DFT results

zinc-blende GaSb (space group F-43m) by PET-OMAD, harmonic, on a structure that the potential relaxed and DFT didn't -> long-wavelength transverse optical (TO) phonon frequency 214 cm^-1 [observed: zone-centre TO phonon = 224 cm⁻¹ (Raman)]